We ran DFT (r2SCAN) on Cd2SSeTe2Zn2 (space group Pm) and found that its conventional cell volume is 222.0 Å³ and its number of atoms in the cell is 8. We ran r2SCAN-L on AgCd2Pt (space group P4/mmm) and found that its unit cell volume (4 atoms) is 73.51 Å³ and its volume per atom is 18.38 Å³. We ran DFT-PBEsol on AuRa (space group Pm-3m) and found that its unit cell volume is 64.78 Å³, its number of atoms in the cell is 2 and its volume per atom is 32.39 Å³. We ran DFT-PBEsol on RbCuAlN2 (space group P-4m2) and found that its cell volume is 82.62 Å³, its number of atoms in the cell is 5 and its volume per atom is 16.52 Å³. We ran r2SCAN+U on Fe2O4Si olivine and found that its unit cell volume (Z = 4) is 309.7 Å³ and its volume per atom is 11.06 Å³. We ran SevenNet-0 (machine-learned potential) on Cd3Ir2Pd (space group Cmmm) and found that its unit-cell volume is 206.5 Å³ and its number of atoms in the cell is 12. When OSrTi (space group P4/nmm) is calculated with DFT (r2SCAN), the unit cell volume is 734.6 Å³, the number of formula units Z is 14 and the volume per atom is 17.49 Å³. We ran DFT (r2SCAN) on In2Pd5Sc (space group I4/mmm) and found that its unit cell volume is 266.5 Å³, its number of atoms in the cell is 16 and its volume per atom is 16.65 Å³. We ran r2SCAN+rVV10 on Cu11Ru (space group C2/m) and found that its volume of the conventional unit cell is 276.9 Å³ and its number of formula units Z is 2. When orthorhombic GePt is calculated with MACE-MPA-0 (machine-learned potential), the unit-cell volume (Z = 4) is 134.2 Å³. When N2TiZr (space group P-6m2) is calculated with DFT (LDA), the conventional cell volume is 41.27 Å³, the number of formula units Z is 1 and the volume per atom is 10.32 Å³. We ran DFT (r2SCAN) on Au2Pd3Tb (space group Cmmm) and found that its unit cell volume (12 atoms) is 208.0 Å³ and its volume per atom is 17.33 Å³.